Calculated properties

## BaBi₂Nb₂O₉ (Cmc2₁)
r2SCAN results
lattice vibrational free energy at 50 K: 57 meV atom⁻¹
lattice vibrational free energy at 100 K: 55 meV atom⁻¹
lattice vibrational free energy at 200 K: 42 meV atom⁻¹
lattice vibrational free energy at 298 K: 21 meV atom⁻¹
lattice vibrational free energy at 600 K: -80 meV atom⁻¹
lattice vibrational free energy at 1000 K: -271 meV atom⁻¹

## Sr₄PtTi₃O₁₂ (P4/m)
r2SCAN results
lattice vibrational free energy at 50 K: 60 meV atom⁻¹
lattice vibrational free energy at 100 K: 58 meV atom⁻¹
lattice vibrational free energy at 200 K: 48 meV atom⁻¹
lattice vibrational free energy at 298 K: 29 meV atom⁻¹
lattice vibrational free energy at 600 K: -65 meV atom⁻¹
lattice vibrational free energy at 1000 K: -246 meV atom⁻¹

## CaZrO₃ (R3̄)
r2SCAN results
lattice vibrational free energy at 50 K: 63 meV atom⁻¹
lattice vibrational free energy at 100 K: 62 meV atom⁻¹
lattice vibrational free energy at 200 K: 54 meV atom⁻¹
lattice vibrational free energy at 298 K: 38 meV atom⁻¹
lattice vibrational free energy at 600 K: -47 meV atom⁻¹
lattice vibrational free energy at 1000 K: -217 meV atom⁻¹

## RbLiSe (P4/nmm)
r²SCAN+rVV10 results
lattice vibrational free energy at 50 K: 29 meV atom⁻¹
lattice vibrational free energy at 100 K: 24 meV atom⁻¹
lattice vibrational free energy at 200 K: 1 meV atom⁻¹
lattice vibrational free energy at 298 K: -32 meV atom⁻¹
lattice vibrational free energy at 600 K: -178 meV atom⁻¹
lattice vibrational free energy at 1000 K: -430 meV atom⁻¹

## β-NaHSO₄
r2SCAN results
lattice vibrational free energy at 50 K: 120 meV atom⁻¹
lattice vibrational free energy at 100 K: 118 meV atom⁻¹
lattice vibrational free energy at 200 K: 108 meV atom⁻¹
lattice vibrational free energy at 298 K: 93 meV atom⁻¹
lattice vibrational free energy at 600 K: 16 meV atom⁻¹
lattice vibrational free energy at 1000 K: -134 meV atom⁻¹

## FeIn₂PuO₈ (Cmmm)
r²SCAN+U results
lattice vibrational free energy at 50 K: 60 meV atom⁻¹
lattice vibrational free energy at 100 K: 59 meV atom⁻¹
lattice vibrational free energy at 200 K: 48 meV atom⁻¹
lattice vibrational free energy at 298 K: 30 meV atom⁻¹
lattice vibrational free energy at 600 K: -62 meV atom⁻¹
lattice vibrational free energy at 1000 K: -241 meV atom⁻¹

## TiRuIrAl (F-43m)
r2SCAN results
lattice vibrational free energy at 50 K: 44 meV atom⁻¹
lattice vibrational free energy at 100 K: 42 meV atom⁻¹
lattice vibrational free energy at 200 K: 30 meV atom⁻¹
lattice vibrational free energy at 298 K: 8 meV atom⁻¹
lattice vibrational free energy at 600 K: -99 meV atom⁻¹
lattice vibrational free energy at 1000 K: -299 meV atom⁻¹

## Gd₄Al₄O₁₁ (Pm)
r2SCAN results
lattice vibrational free energy at 50 K: 70 meV atom⁻¹
lattice vibrational free energy at 100 K: 68 meV atom⁻¹
lattice vibrational free energy at 200 K: 60 meV atom⁻¹
lattice vibrational free energy at 298 K: 45 meV atom⁻¹
lattice vibrational free energy at 600 K: -36 meV atom⁻¹
lattice vibrational free energy at 1000 K: -199 meV atom⁻¹

## Rb₂ZnH₄ (Pnma)
r2SCAN results
lattice vibrational free energy at 50 K: 99 meV atom⁻¹
lattice vibrational free energy at 100 K: 95 meV atom⁻¹
lattice vibrational free energy at 200 K: 79 meV atom⁻¹
lattice vibrational free energy at 298 K: 57 meV atom⁻¹
lattice vibrational free energy at 600 K: -42 meV atom⁻¹
lattice vibrational free energy at 1000 K: -222 meV atom⁻¹

## Ga₂Al₃O₈ (C2/m)
r2SCAN results
lattice vibrational free energy at 50 K: 80 meV atom⁻¹
lattice vibrational free energy at 100 K: 80 meV atom⁻¹
lattice vibrational free energy at 200 K: 74 meV atom⁻¹
lattice vibrational free energy at 298 K: 63 meV atom⁻¹
lattice vibrational free energy at 600 K: -6 meV atom⁻¹
lattice vibrational free energy at 1000 K: -150 meV atom⁻¹

## CdZnO₂ (P4̄m2)
r2SCAN results
lattice vibrational free energy at 50 K: 52 meV atom⁻¹
lattice vibrational free energy at 100 K: 49 meV atom⁻¹
lattice vibrational free energy at 200 K: 35 meV atom⁻¹
lattice vibrational free energy at 298 K: 13 meV atom⁻¹
lattice vibrational free energy at 600 K: -95 meV atom⁻¹
lattice vibrational free energy at 1000 K: -294 meV atom⁻¹

## CuMg₂(AsO₄)₂ (P1̄)
r2SCAN results
lattice vibrational free energy at 50 K: 77 meV atom⁻¹
lattice vibrational free energy at 100 K: 75 meV atom⁻¹
lattice vibrational free energy at 200 K: 68 meV atom⁻¹
lattice vibrational free energy at 298 K: 53 meV atom⁻¹
lattice vibrational free energy at 600 K: -26 meV atom⁻¹
lattice vibrational free energy at 1000 K: -184 meV atom⁻¹